ordered ZnSi0.5Ge0.5N2 (Pc)
functional: r2SCAN
calculated density: 5.528 g/cm3
mean nearest-neighbour distance: 1.829 Å
cell parameter a: 5.105 Å
b-axis length: 5.339 Å
c-axis lattice parameter: 8.128 Å
conventional unit-cell parameter β: 128.8 °

C12H16CaK2N12O16 (C2/m), (110) face, terminated by 2 H over 2 O
functional: r2SCAN+rVV10
surface energy: 0.30 J m⁻²

CdEr2S4 spinel
functional: LAK
formation energy: -1.98 eV atom⁻¹

potassium uranium titanium nitride (K4U3TiN8) (C2)
functional: r2SCAN
electron effective mass along the b axis: 12 m0
effective electron mass at 10° to the a direction: 34 m0

Hf3ZrIn2C2 (P-3m1)
functional: r2SCAN
cell parameter a: 3.322 Å
c-axis lattice parameter: 29.70 Å
calculated density: 10.30 g/cm3
mean nearest-neighbour distance: 2.486 Å

intermetallic ZrIr3 (P6_3/mmc)
functional: r2SCAN
electric field gradient (EFG) Vzz at zirconium nuclei: -1.60 ×10²¹ V/m²
EFG asymmetry (Zr): 0.00
unsigned quadrupole coupling constant (QCC) of Zr: 6.80 MHz
highest nuclear quadrupole resonance frequency of zirconium: 2.04 MHz

Tl2CrS3 (C2/c)
functional: r2SCAN+rVV10
conduction-band effective mass: 1.80 m0

C22H12N2O2S (P-1), under 4 GPa pressure
functional: rVV10
maximum distance from O to its first-shell neighbors: 1.457 Å
volumetric strain: -14.55 %